{"formula": "BaSrPbRuO6", "sg": "F-43m", "xc": "r²SCAN+rVV10", "remark": "not the ground state", "unit cell volume (40 atoms) [Å³]": 578.6}
{"formula": "Hf1 Mo2 N2", "sg": "Immm, No. 71", "xc": "optB88-vdW", "volume of the conventional unit cell [Å³]": 120.7, "number of formula units Z": 2}
{"formula": "Ru1 Sc3 Si3", "sg": "Pnma, No. 62", "xc": "r²SCAN+rVV10", "cell volume [Å³]": 476.0, "number of atoms in the cell": 28}
{"formula": "Cl2 Er2 P1", "sg": "P-3m1, No. 164", "xc": "r²SCAN+D4", "unit cell volume (Z = 1) [Å³]": 120.9}
{"formula": "Mg2Al2O5", "sg": "Ima2", "xc": "r²SCAN+rVV10", "cell volume [Å³]": 345.6, "number of formula units Z": 4}
{"formula": "Ge1 Lu2 Sn3", "sg": "I41md, No. 109", "xc": "r²SCAN", "unit cell volume [Å³]": 569.0, "number of atoms in the cell": 24}
{"formula": "C1 N2 Ti3", "sg": "P-3m1, No. 164", "xc": "GFN1-xTB (tight binding)", "unit cell volume [Å³]": 56.57, "number of formula units Z": 1}
{"formula": "Fe4 Mn1", "sg": "C2/m, No. 12", "xc": "MACE-MPA-0 (machine-learned potential)", "unit cell volume (Z = 2) [Å³]": 115.3, "volume per atom [Å³]": 11.53}
{"formula": "Ag1 Mg1 Sr2", "sg": "Amm2, No. 38", "xc": "MACE-MPA-0 (machine-learned potential)", "unit cell volume (Z = 2) [Å³]": 284.6, "volume per atom [Å³]": 35.58}
{"formula": "Co1 Ga3 Ge2 Sc3", "sg": "P-62m, No. 189", "xc": "LDA", "cell volume (9 atoms) [Å³]": 142.7}
{"formula": "TaGaF6", "sg": "Fm-3m", "xc": "PBEsol", "unit cell volume (Z = 4) [Å³]": 722.7}
{"formula": "S1 Sb2 Se1 Te2", "sg": "P-1, No. 2", "xc": "r²SCAN", "remark": "doubtful: this method may have relaxed the cell to another structure than the given one", "unit-cell volume [Å³]": 386.2, "number of formula units Z": 2}
{"formula": "rock-salt BaS", "sg": "Fm-3m", "xc": "MACE-MPA-0+D3(BJ) (machine-learned potential)", "conventional cell volume (Z = 4) [Å³]": 262.0, "volume per atom [Å³]": 32.75}
{"formula": "Hf1 S1 Se1", "sg": "P3m1, No. 156", "xc": "PBE+D3(BJ)", "cell volume (3 atoms) [Å³]": 68.58}
{"formula": "Cd3 Pb2 Sn1 Te6", "sg": "P3m1, No. 156", "xc": "PBEsol", "volume of the unit cell [Å³]": 356.2, "number of formula units Z": 1}
{"formula": "N1 Nb1", "sg": "Fm-3m, No. 225", "xc": "r²SCAN", "volume of the conventional unit cell (Z = 4) [Å³]": 85.84, "volume per atom [Å³]": 10.73}
{"formula": "Al1 Ga1 P2", "sg": "P-4m2, No. 115", "xc": "PBE", "unit cell volume (4 atoms) [Å³]": 83.62}
{"formula": "Bi1 Ca3 Sb1", "sg": "Pmmn, No. 59", "xc": "r²SCAN+rVV10", "volume of the conventional unit cell [Å³]": 333.7, "number of formula units Z": 2}
{"formula": "Co1 Ni1 Pt6", "sg": "P4mm, No. 99", "xc": "PBEsol", "remark": "not the ground state", "unit cell volume (8 atoms) [Å³]": 112.0}
{"formula": "Hf1 S2 Se2 Te1", "sg": "P-1, No. 2", "xc": "rVV10", "cell volume (Z = 2) [Å³]": 309.8}
{"formula": "AgAlPt3O8", "sg": "R3m", "xc": "MACE-MPA-0+D3(BJ) (machine-learned potential)", "volume of the conventional unit cell (hexagonal axes, Z = 3) [Å³]": 461.4, "volume per atom [Å³]": 11.83}
{"formula": "Au1 Cd1 N1 Ni2", "sg": "P4/mmm, No. 123", "xc": "r²SCAN", "cell volume [Å³]": 65.77, "number of formula units Z": 1, "volume per atom [Å³]": 13.15}
{"formula": "GeSe2", "sg": "I4/mcm", "xc": "HSE06", "volume of the unit cell (Z = 4) [Å³]": 266.9}
{"formula": "TaNi14Ga", "sg": "P4/mmm", "xc": "r²SCAN", "cell volume V [Å³]": 177.0, "number of atoms in the cell": 16}
{"formula": "Ba8Pt3Ag", "sg": "R-3m", "xc": "r²SCAN+rVV10", "unit cell volume (hexagonal axes) [Å³]": 1629, "number of formula units Z": 3}
{"formula": "rocksalt InN", "sg": "Fm-3m, No. 225", "xc": "HSE06", "unit cell volume [Å³]": 99.81, "number of atoms in the cell": 8}
{"formula": "Ga1 Mn1 Ni1 Ru1", "sg": "F-43m, No. 216", "xc": "PBEsol", "cell volume V [Å³]": 199.8, "number of formula units Z": 4}
{"formula": "N4 Nb2 Y1", "sg": "Cmcm, No. 63", "xc": "r²SCAN", "unit-cell volume [Å³]": 328.2, "number of atoms in the cell": 28, "volume per atom [Å³]": 11.72}
{"formula": "Mg6CdZnSe8", "sg": "Cmmm", "xc": "revPBE+D3", "unit cell volume [Å³]": 676.7, "number of atoms in the cell": 32}
{"formula": "Ag3 Sb4 Te8", "sg": "P2/m, No. 10", "xc": "r²SCAN+rVV10", "volume of the conventional unit cell (30 atoms) [Å³]": 949.5}
{"formula": "Ba1 S4 Sr1 Tl4", "sg": "P2/m, No. 10", "xc": "rVV10", "unit cell volume [Å³]": 309.3, "number of formula units Z": 1}
{"formula": "Bi5 Mn1 Pr3", "sg": "P63/mcm, No. 193", "xc": "r²SCAN+rVV10", "unit cell volume (Z = 2) [Å³]": 524.3}